First-principles data

Q: What does r2SCAN give for monoclinic CuAg2Ni3O6 (space group C2/m) (remark: doubtful)?
A: The cell volume V is 246.7 Å³, the number of formula units Z is 2 and the volume per atom is 10.28 Å³.

Task: estimate the r2SCAN result for Ti2Ga2Al3Ge (space group P4mm).
Answer: cell volume V 123.9 Å³, number of formula units Z 1 and volume per atom 15.49 Å³